Calculations on rhombohedral MgCdSe2 (space group R3m) with DFT-r2SCAN yield a band edge's slope at 300 K (valence edge at a fixed lattice) of 0.33 meV/K, a band edge's zero point shift (valence edge at a fixed lattice) of 54 meV and a band edge's shift at 300 K (valence edge at a fixed lattice) of 130 meV.
With DFT-r2SCAN, we obtain for monoclinic ScGa3N4 (space group Cm) a band edge's slope at 300 K (conduction edge at a fixed lattice) of -0.20 meV/K, a band edge's zero point shift (conduction edge at a fixed lattice) of -89 meV and a band edge's shift at 300 K (conduction edge at a fixed lattice) of -125 meV.
Calculations on trigonal GeSiO4 (space group P3_121) with DFT-r2SCAN yield a band edge's slope at 300 K (conduction edge at a fixed lattice) of -0.52 meV/K, a band edge's zero point shift (conduction edge at a fixed lattice) of -248 meV and a band edge's shift at 300 K (conduction edge at a fixed lattice) of -342 meV.
Calculations on Na2BeGeCl6 (space group R3) with DFT-r2SCAN yield a band edge's slope at 300 K (conduction edge at a fixed lattice) of -1.51 meV/K, a band edge's zero point shift (conduction edge at a fixed lattice) of -285 meV and a band edge's shift at 300 K (conduction edge at a fixed lattice) of -597 meV.
Calculations on diamond (C) with DFT-r2SCAN yield a band edge's slope at 300 K (conduction edge at a fixed lattice) of -0.06 meV/K, a band edge's zero point shift (conduction edge at a fixed lattice) of -200 meV and a band edge's shift at 300 K (conduction edge at a fixed lattice) of -206 meV.
Calculations on cubic Sc4C3 (space group I-43d) with DFT-r2SCAN yield a band edge's slope at 300 K (valence edge at a fixed lattice) of -0.11 meV/K, a band edge's zero point shift (valence edge at a fixed lattice) of -8 meV and a band edge's shift at 300 K (valence edge at a fixed lattice) of -30 meV.
Calculations on BiRuS (space group P21/c) with DFT-r2SCAN yield a band edge's slope at 300 K (valence edge at a fixed lattice) of 0.13 meV/K, a band edge's zero point shift (valence edge at a fixed lattice) of 26 meV and a band edge's shift at 300 K (valence edge at a fixed lattice) of 49 meV.
Calculations on andalusite (Al2SiO5) with DFT-r2SCAN yield a band edge's slope at 300 K (valence edge at a fixed lattice) of 0.44 meV/K, a band edge's zero point shift (valence edge at a fixed lattice) of 555 meV and a band edge's shift at 300 K (valence edge at a fixed lattice) of 608 meV.
Calculations on cubic GaAl3Sb4 (space group P-43m) with DFT-r2SCAN yield a band edge's slope at 300 K (conduction edge at a fixed lattice) of -0.11 meV/K, a band edge's zero point shift (conduction edge at a fixed lattice) of -14 meV and a band edge's shift at 300 K (conduction edge at a fixed lattice) of -40 meV.
With DFT-r2SCAN, we obtain for trigonal MgInAlF6 (space group P312) a band edge's slope at 300 K (valence edge at a fixed lattice) of 1.17 meV/K, a band edge's zero point shift (valence edge at a fixed lattice) of 367 meV and a band edge's shift at 300 K (valence edge at a fixed lattice) of 616 meV.
Calculations on Cd2SiAs4 (space group Pnma) with DFT-r2SCAN yield a band edge's slope at 300 K (valence edge at a fixed lattice) of 0.05 meV/K, a band edge's zero point shift (valence edge at a fixed lattice) of 9 meV and a band edge's shift at 300 K (valence edge at a fixed lattice) of 20 meV.
Calculations on rhombohedral HgP2 (space group R3m) with DFT-r2SCAN yield a band edge's slope at 300 K (valence edge at a fixed lattice) of 0.49 meV/K, a band edge's zero point shift (valence edge at a fixed lattice) of 18 meV and a band edge's shift at 300 K (valence edge at a fixed lattice) of 151 meV.